At the r2SCAN level, Ac2MgIrO6 (space group P21/c) shows an electrons per atom (filled shells, O 2p) of 4.9 and a band centre from the Fermi level (filled shells, O 2p) of -3.94 eV.
At the r²SCAN+rVV10 with HSE06 band edges level, MoSi2N4 on GaS shows an electron barrier from the lower sheet into the upper of -0.0589 eV.
At the r²SCAN+rVV10 level, CsRb2OCl (space group Amm2) shows an energy above hull of 51 meV/atom, a cohesive energy of 2.89 eV/atom and a density of 3.68 g/cm³.
According to r²SCAN+U, KPb2UCl8 (space group P2/m) has an energy above hull of 56 meV/atom and a density of 4.05 g/cm³.
According to r²SCAN+rVV10, In3AsTe6 (space group P-1) has a magnetic moment of 0.00 μB/atom.
According to r2SCAN, LuIn2 (space group Cmmm) has a bulk modulus of 64 GPa.
According to r²SCAN+U, Ca3Ge3Mo2O12 (space group Ia-3d) has an electron density of states mass of 0.48 m_e, an effective density of conduction states at 300 K of 8.3e+18 per cm³, a distance to the next conduction band of its spin of 0.96 eV, a hole mass of 5.3 m_e, a hole density of states mass of 7.5 m_e and an effective density of valence states at 300 K of 5.1e+20 per cm³.
According to r2SCAN, Fr2Tl2Pb (space group C2/c) has a mean Bader charge (Fr) of 0.65 e, a mean Bader charge (Tl) of -0.34 e and a mean Bader charge (Pb) of -0.63 e.
According to r²SCAN+rVV10 with HSE06 band edges, a S-site vacancy in BaZnSnS4 (space group Fdd2) (Wyckoff 16b, (x, y, z) = (0.13, 0.46, 0.88)) (remark: further charges may be stable) has a zero phonon line (electron capture at charge +1) of 2.48 eV, a relaxation energy (electron capture at charge +1) of 0.75 eV, a mean phonon energy (electron capture at charge +1) of 27 meV, a lower bound on the Huang Rhys factor (electron capture at charge +1) of 28.1, a classical barrier to nonradiative capture (electron capture at charge +1) of 1.01 eV and an emission peak if radiative (electron capture at charge +1) of 1.74 eV.
At the r²SCAN+rVV10 level, a two-dimensional (2D) nanosheet of BSe (bilayer, 0° twist, Se atop B) shows an ionization potential of 5.62 eV.
According to r2SCAN, amorphous Cu70P16Zr14 (remark: a learned potential made the glass) has a density of 7.601 g/cm³ and a formation energy of -0.241 eV/atom.
At the r2SCAN level, Sc2ReB6 (space group Pbam) shows a states at the Fermi level per eV per atom of its element (Sc 3d) of 0.18, a states at the Fermi level per eV per atom of its element (Re 5d) of 0.92 and a states at the Fermi level per eV per atom of its element (B 2p) of 0.091.
According to SevenNet-0 (machine-learned potential), ordered PdSi0.75Ge0.25 (space group Pm) (remark: doubtful: it relaxed to a cell whose proportions differ from the given one's by over 8%) has a bulk modulus of 130 GPa.
According to r²SCAN+rVV10, C5H4O2N2 (space group P21/m) has a bulk over shear modulus of 1.82, a longitudinal sound speed of 4.74 km/s, a transverse sound speed of 2.67 km/s, a mean sound speed of 2.97 km/s, a Debye temperature of 420 K and a minimum lattice thermal conductivity of 1.3 W/(m K).
According to HSE06, C28H32ClCuN8S4 (space group I-4) has a calculated least direct gap of 3.84 eV and a calculated band gap with spin-orbit coupling of 3.77 eV.
At the r2SCAN level, ordered Nb3In0.5Al0.5 (space group Pm-3) shows a volume of 18.0 Å³/atom.
According to r2SCAN, BaPd2Ga3 (space group Cmcm) has a states at the Fermi level of 0.43 per eV per atom.
At the r²SCAN+rVV10 level, ordered CaSe0.75S0.25 (space group P2/c) (remark: without LO-TO splitting) shows a highest zone-center phonon of 266 cm-1.
At the r2SCAN level, Ti3Ta2Mn3 (space group Immm) shows a plasma frequency of 4.58 eV, a rms Fermi velocity of 3.43 ×10⁵ m/s, a resistivity times mean free path of 8.84 ×10⁻¹⁶ Ω m², a lowest plasma frequency of 3.23 eV, a highest plasma frequency of 5.79 eV and a resistivity times mean free path along best axis of 5.58 ×10⁻¹⁶ Ω m².
According to r²SCAN+rVV10, a film of Cu2SnTe3(010) on MnO2(110) has a shortest distance across of 1.94 Å and an interface dipole of -2.66 eV.
According to r2SCAN, a Li interstitial defect in amorphous O0.6667Hf0.3333 (averaged over sites) (remark: the same calculation in HSE06 failed its lab check; a learned potential made the glass) has a transition level above valence band (+1/0) of 4.05 eV.
At the r2SCAN level, Pd6Au2Sb (space group C2/m) shows a nearest neighbours (Pd–Au) of 2.71 Å and a nearest neighbours (Pd–Sb) of 2.75 Å.
According to r2SCAN, CuB2S4O16 (space group P-1) has a quadrupole coupling size (B) of 0.283 MHz and a highest NQR line (B) of 0.142 MHz.
According to r2SCAN, ordered Mg0.5Zn0.5Au (space group P4/mmm) has an interband ε2 (0.5 eV) of 32, an interband ε2 (0.75 eV) of 20, an interband ε2 (1 eV) of 23, an interband ε2 (1.25 eV) of 22, an interband ε2 (1.5 eV) of 25 and an interband ε2 (2 eV) of 24.